Calculated properties

Compound; Space group; Case; Functional; Remark; Result
amorphous Sn75W15In10 oxide; -; -; r2SCAN+rVV10; a learned potential made the glass; "Cahill-Pohl minimum thermal conductivity at 300 K 0.92 W/mK; high-temperature minimum thermal conductivity (Cahill model) 1.0 W/mK; longitudinal sound speed c_L 4.82 km s⁻¹; shear-wave velocity V_S 2.60 km s⁻¹"
Ca5Au2; C2/c; -; DFT-r2SCAN; -; theoretical electronic band gap E_g with SOC included 0.00 eV
Ba5Ge2N6; C2/c; -; r2SCAN shifted to the HSE06 gap; -; "long-wavelength refractive index 2.38; electronic dielectric constant 5.68; n(589 nm) 2.56; birefringence in the long-wavelength limit 0.034; birefringence Δn at 589 nm 0.063; optical absorption edge at 1 μm⁻¹ (direct transitions only) 2.59 eV"
KBa2SbO5; #71; in the unit cell of KBa2BiO5; GAM; -; "average ε_∞ 3.684; zero-frequency electronic refractive index (directional average) 1.919"
Na4AlV3O8; #12; -; r2SCAN+U; -; "convex hull distance ΔE_hull 20 meV atom⁻¹; ρ_calc 4.06 g/cm3"
Ca3Ni6GaB2; R-3m; -; DFT-r2SCAN; -; "magnitude of C_Q(Ga) 6.60 MHz; maximum gallium nuclear quadrupole resonance (NQR) frequency 3.30 MHz; EFG tensor eigenvalue V_zz for B -0.28 ×10²¹ V/m²; electric field gradient asymmetry η at the boron nucleus 0.00; magnitude of C_Q(B) 0.278 MHz; maximum boron nuclear quadrupole resonance (NQR) frequency 0.139 MHz"
rhombohedral LiRhO2(0001) on tetragonal Si3Ge(210) [diamond structure (310)]; -; -; r2SCAN+rVV10 with HSE06 band edges; -; "valence-band edge of the film above that of the substrate -1.64 eV; conduction-band edge of the film above that of the substrate 0.92 eV"
Sn4P3; R-3m; -; optB86b-vdW; -; formation energy per atom -0.08 eV per atom
ZnF2(010) slab; #60; top layer 2 F, then Zn; DFT-r2SCAN; -; average surface stress (f_xx + f_yy)/2 (positive in tension) 0.7 N/m
CaZnGa6; P4/mmm; -; DFT-r2SCAN; -; density of states at the Fermi level 0.22 per eV per atom
Y2InN; #194; -; DFT-r2SCAN; -; "bare intraband plasma frequency ħω_p 4.01 eV; smallest principal value of unscreened ħω_p 2.02 eV; lowest plasmon energy 12.35 eV; solar absorptivity of the opaque material 49 %; daylight transmittance of a 10 nm film 35 %; spectral extent of optical hyperbolicity 0.00 eV"
scheelite-type CaZnF4(001) deposited on tetragonal Zr3GeO8(001); -; -; r2SCAN+rVV10; -; "ideal work of separation 2.12 J m⁻²; minimum interfacial distance 2.06 Å; dipole-induced potential shift at the interface 0.16 eV"
Y4AlSbS9; #41; -; DFT-HSE06; -; theoretical energy band gap 3.19 eV
LiGaSiSe4; #82; -; DFT-PBEsol; -; "wavenumber of the lowest-lying optical phonon at the Brillouin zone centre (negative if imaginary) 64.33 1/cm; average ε_∞ 6.231; zero-frequency electronic refractive index (directional average) 2.496; extraordinary minus ordinary refractive index 0.041"
AgMg2AlTe4; #121; Si_Al center; DFT-HSE06; -; "trap level E_t − E_v (+/0) 1.77 eV; trap depth E_c − E_t (+/0) 0.90 eV; trap level E_t − E_v (0/-) 1.92 eV; trap depth E_c − E_t (0/-) 0.76 eV"
indium beta-alumina (InAl11O17); -; 300 K; DFT-r2SCAN; -; "cubic anharmonicity of the forces at classical thermal amplitudes as a percentage of the harmonic term 12; four-phonon scattering as a percentage of all scattering of heat-carrying phonons 12; tunnelling contribution as a percentage of thermal conductivity 13"